Calculated properties

## Cd7P10 (Fdd2, orthorhombic)
r2SCAN meta-GGA results
cell volume: 2973 Å³
number of atoms in the cell: 136

## SiP (R-3m)
DFT-LDA results
cell volume (hexagonal axes): 232.1 Å³
number of atoms in the cell: 12

## VCoGe (F-43m)
DFT (PBEsol) results
cell volume: 161.6 Å³
number of atoms in the cell: 12

## CdPb4Te5 (I4/mmm, tetragonal)
BLYP results
cell volume: 743.2 Å³
number of atoms in the cell: 20

## C4Ta4V (I4/m, tetragonal)
r2SCAN meta-GGA results
cell volume: 212.1 Å³
number of atoms in the cell: 18

## KRhTe2 (P-3m1, trigonal)
r²SCAN+D3(BJ) results
cell volume (Z = 1): 110.4 Å³

## BiLiO6Zr2 (P4/mmm, tetragonal)
DFT (PBE) results
cell volume (Z = 1): 141.0 Å³
volume per atom: 14.10 Å³

## B2 PdCu (Pm-3m)
DFT (PBE) results
cell volume: 27.40 Å³
number of atoms in the cell: 2

## Co8Mo (I4/mmm, tetragonal)
PET-OMat-S (machine-learned potential) results
cell volume: 201.7 Å³
number of atoms in the cell: 18
volume per atom: 11.21 Å³

## lithium hexafluoromanganate(IV) (Li2MnF6) (P-31m, trigonal)
DFT (PBEsol) results
cell volume: 87.72 Å³
number of atoms in the cell: 9
volume per atom: 9.747 Å³

## AsGe3S2Y6 (C2/m, monoclinic)
r2SCAN meta-GGA results
cell volume (Z = 2): 576.7 Å³

## Au4BaLaNd3 (Pmmn, orthorhombic)
r2SCAN meta-GGA results
cell volume (18 atoms): 549.0 Å³
volume per atom: 30.50 Å³

## MgPTl (P4/nmm, tetragonal)
DFT (PBEsol) results
cell volume: 137.1 Å³
number of atoms in the cell: 6
volume per atom: 22.85 Å³

## F2Hf (I4/mmm, tetragonal)
DFT (PBEsol) results
cell volume (Z = 2): 71.80 Å³
volume per atom: 11.97 Å³

## C4Ca3Ir (C2/m, monoclinic)
HSEsol results
cell volume (Z = 2): 251.8 Å³

## C4Cl6 (C2/m, monoclinic)
r²SCAN+D3(BJ) results
remark: doubtful
cell volume: 509.8 Å³
number of atoms in the cell: 20

## As2Ga2P2SiZn (Fmm2, orthorhombic)
r2SCAN meta-GGA results
cell volume: 665.4 Å³
number of formula units Z: 4

## GdCo2Si2 (I4/mmm)
DFT (PBE) results
cell volume (10 atoms): 148.8 Å³
volume per atom: 14.88 Å³

## B11 AgTi
EAM (force field) results
cell volume: 70.80 Å³
number of formula units Z: 2

## NbO5Ta (Pm, monoclinic)
DFT (PBEsol) results
cell volume (Z = 1): 96.40 Å³

## Br2I2PbRb2 (I4/mmm, tetragonal)
r2SCAN meta-GGA results
cell volume: 643.6 Å³
number of atoms in the cell: 14

## AlNbTi2 (Fm-3m, cubic)
r2SCAN meta-GGA results
cell volume: 267.5 Å³
number of atoms in the cell: 16

## CuLuO3 (R-3c, rhombohedral)
r2SCAN meta-GGA results
cell volume (hexagonal axes, Z = 6): 312.4 Å³
volume per atom: 10.41 Å³

## calcium metaphosphate (CaP2O6) (C2/m, monoclinic)
optPBE-vdW results
cell volume: 244.5 Å³
number of atoms in the cell: 18

## BaFS2Y (P4/mmm, tetragonal)
PET-MAD-S 1.6+D3(BJ) (machine-learned potential) results
cell volume: 123.2 Å³
number of formula units Z: 1

## IrPdPtTh (Pmmm, orthorhombic)
r2SCAN meta-GGA results
cell volume: 72.76 Å³
number of formula units Z: 1
volume per atom: 18.19 Å³

## magnesium thiogallate (MgGa2S4) (Cccm, orthorhombic)
DFT (PBEsol) results
cell volume (28 atoms): 555.6 Å³
volume per atom: 19.84 Å³

## ordered Mg0.5Zn0.5Pd (Pm-3m, cubic)
r²SCAN+SOC results
cell volume (16 atoms): 235.6 Å³

## F4Mn3O2 (P42/mnm, tetragonal)
r²SCAN+U results
cell volume (Z = 2): 213.3 Å³

## Ag3In4 (C2/m, monoclinic)
SevenNet-0 (machine-learned potential) results
cell volume: 342.3 Å³
number of formula units Z: 2
volume per atom: 24.45 Å³

## Co2NiZr2 (Immm, orthorhombic)
vdW-DF3-opt2 results
cell volume (Z = 2): 147.8 Å³

## AsGa2InS3 (Cm, monoclinic)
DFT-LDA results
cell volume (14 atoms): 318.6 Å³
volume per atom: 22.75 Å³